crystal  space group  case  theory  remark  highest zone-center phonon frequency [cm⁻¹]
TaRhCoZn  I4̄m2, no. 119  at 10 gigapascals  MACE-MPA-0 (machine-learned potential)  without LO-TO splitting  242
BaLaAgO₃  P2₁/m, no. 11  -  DFT-r2SCAN  without LO-TO splitting  559
Li4UO5  I4/m  -  DFT-HSE06  without LO-TO splitting  753
Mg3CdTe4  P-43m  -1% uniaxial strain along [111]  DFT-PBEsol  without LO-TO splitting  269
Ag₂ZnSiTe₄  I4̄, no. 82  cell parameters taken from Ag₂ZnTiTe₄  PET-OMat-S (machine-learned potential)  without LO-TO splitting  313
Ga₃BN₃P  P3m1, no. 156  -  DFT-PBEsol  without LO-TO splitting  907
HfTa2SiC4  P3m1  -  DFT-PBEsol  without LO-TO splitting  699
NaY₂AgSe₄  P2/m, no. 10  -  DFT-r2SCAN  without LO-TO splitting  219
Ta₂AlC  R3m, no. 160  cell parameters taken from Ta₂InC  PET-OMat-S (machine-learned potential)  without LO-TO splitting  612
Ca₃Cd₂Cu₂As₄  P3̄m1, no. 164  under biaxial strain of -2.25% in the (112̄0) plane  GAM  without LO-TO splitting  210
copper aluminium ditelluride (CuAlTe₂)  I4̄2d, no. 122  under biaxial strain of -3% in the (100) plane  DFT-r2SCAN  without LO-TO splitting  327
Ag₂CdGeS₃Te  Cm, no. 8  -  MACE-MPA-0 (machine-learned potential)  without LO-TO splitting  313
Rb4AgI5  Immm  -  DFT-PBEsol  without LO-TO splitting  105
K₃BaCu₇S₆  C2/m, no. 12  -  DFT-r2SCAN  without LO-TO splitting  384
niobium(II) oxide (NbO)  Pm3̄m, no. 221  -  DFT-PBEsol  without LO-TO splitting  508
titanium(IV) selenide (TiSe₂)  P4₂/mnm, no. 136  -  DFT-HSE06  without LO-TO splitting  332
AuAlTe  C2/m, no. 12  -  r2SCAN+rVV10  without LO-TO splitting  342
CaLaSi2  Amm2  -  DFT-HSE06  without LO-TO splitting  344
Ag₃PSe₄  P4̄3n, no. 218  -  DFT-r2SCAN  has imaginary modes; without LO-TO splitting  412
BaCaAu₂P₂  P3̄m1, no. 164  -  DFT-PBEsol  without LO-TO splitting  238
Pb₅ZnSe₆  C2/m, no. 12  -  DFT-PBEsol  without LO-TO splitting  156
iron disilicide (FeSi₂)  P4/mmm, no. 123  -  SevenNet-l3i5 (machine-learned potential)  without LO-TO splitting  477
SnNb2O6  R3  -  DFT-r2SCAN  without LO-TO splitting  937
Ba₂La₂O₂S₃  C2/m, no. 12  -  MACE-MPA-0 (machine-learned potential)  without LO-TO splitting  499